CaRuNiGa$_2$ (I$\bar{4}$m2)
functional: HSEsol
frequency of the lowest Γ-point optical mode (negative values denote imaginary frequencies): 117.8 1/cm

GeSiC$_2$ (P$\bar{4}$m2), +1.2% (001) biaxial strain
functional: r²SCAN
frequency of the lowest Γ-point optical mode (negative values denote imaginary frequencies): 292.0 1/cm
lattice thermal conductivity at 300 K, averaged over x, y and z: 212.8 W/(m·K)
κ$_L$ perpendicular to c at 300 K: 232.8 W/(m·K)
phonon thermal conductivity along the c-axis at 300 K: 173.0 W/(m·K)
isotopically pure lattice thermal conductivity κ$_{pure}$ at 300 K, averaged over x, y and z: 313.1 W/(m·K)

Ta4Mo (R-3m), +0.75% uniaxial strain along [11-20]
functional: r²SCAN
frequency of the lowest Γ-point optical mode (negative values denote imaginary frequencies): 122.8 1/cm

GaAl$_4$N$_5$ (Imm2)
functional: r²SCAN
frequency of the lowest Γ-point optical mode (negative values denote imaginary frequencies): 162.3 1/cm
average electronic part of the relative permittivity: 4.464
polarization-averaged long-wavelength refractive index: 2.113

KIF (I4/mmm)
functional: PET-MAD-S 1.6 (machine-learned potential)
frequency of the lowest Γ-point optical mode (negative values denote imaginary frequencies): 46.56 1/cm

AlB2-type hafnium diboride (P6/mmm)
functional: GGA-PBEsol
frequency of the lowest Γ-point optical mode (negative values denote imaginary frequencies): 451.4 1/cm

carbon disulfide (P4$_2$/mnm), +2.25% (001) biaxial strain
functional: rVV10
frequency of the lowest Γ-point optical mode (negative values denote imaginary frequencies): 52.55 1/cm

SrPdCuGe2 (No. 119), at 16 GPa
functional: PET-OMAD-S (machine-learned potential)
frequency of the lowest Γ-point optical mode (negative values denote imaginary frequencies): 82.33 1/cm